- Mn3CrSe6 (space group R3): HSE computed electronic band gap 0.00 eV
- Mg4Pd3 (space group R-3): r²SCAN computed electronic band gap 0.00 eV
- MgPb4Se5 (100) surface (space group C2/m), 12.2 Å film: HSE computed electronic band gap 1.51 eV
- CoPtSi (space group P6_3/mmc): WC computed electronic band gap 0.00 eV